Calculated properties

GGA-PBE predicts that monoclinic LaAu3SiAl [P2/m] has a conventional cell volume of 120.3 Å³, a number of atoms in the cell of 6 and a volume per atom of 20.05 Å³. r²SCAN gives monoclinic SrMnRuO5 [C2] a conventional cell volume (32 atoms) of 409.9 Å³. r²SCAN gives monoclinic La2GdLuO6 [P21/c] a conventional cell volume of 304.0 Å³ and a number of atoms in the cell of 20. r2SCAN+rVV10 predicts that triclinic PbGa2SiS6 [P1] has a conventional cell volume of 229.7 Å³, a number of formula units Z of 1 and a volume per atom of 22.97 Å³. DFT-LDA gives Li3LaBi2 [P-3m1] a conventional cell volume (6 atoms) of 137.4 Å³ and a volume per atom of 22.91 Å³. PBE+SOC gives cubic rubidium auride [Pm-3m] a conventional cell volume of 73.63 Å³ and a number of formula units Z of 1. r²SCAN gives tetragonal HfRu2PdIn2 [P4/mmm] a conventional cell volume of 101.2 Å³ and a number of atoms in the cell of 6. MS-B86bl gives LiAlO2 [I-42d] a conventional cell volume (16 atoms) of 166.2 Å³.